Computed values

[r2SCAN meta-GGA] HfPt₄Zn₂Ga in P4/mmm: energy above hull = 90 meV/atom, cohesive energy = 5.12 eV/atom, states at Fermi level = 0.25 per eV per atom, unenhanced Sommerfeld coefficient = 4.64 mJ/(mol K²), density = 15.63 g/cm³, formation energy with spin-orbit coupling = -0.735 eV/atom
[r2SCAN meta-GGA] Y₂Zn₅Al₃ in Ibam: energy above hull = 28 meV/atom, cohesive energy = 3.05 eV/atom, states at Fermi level = 0.33 per eV per atom, unenhanced Sommerfeld coefficient = 7.7 mJ/(mol K²), density = 5.36 g/cm³